Computed values

Al<sub>2</sub>BaGaZn in I4mm was studied in DFT (r2SCAN), where its mean Bader charge (Ba) equals 1.17 e, its mean Bader charge (Zn) equals -0.96 e, its mean Bader charge (Ga) equals -1.31 e and its mean Bader charge (Al) equals 0.56 e.
WC-type ZrS in P-6m2 (-1% biaxial strain in the (10-10) plane) was studied in GFN1-xTB (tight binding) (remark: without LO-TO splitting), where its top optical phonon equals 223 cm⁻¹.
Within HISS, F<sub>6</sub>NO<sub>2</sub>P in C2/m (under 1 GPa) is found to have a calculated band gap of 7.00 eV.
GaNiO<sub>3</sub> in P-1 was studied in r2SCAN+U, where its bulk over shear modulus equals 2.17, its longitudinal sound speed equals 7.39 km/s, its transverse sound speed equals 3.95 km/s, its mean sound speed equals 4.41 km/s, its Debye temperature equals 621 K and its minimum lattice thermal conductivity equals 1.9 W/(m K).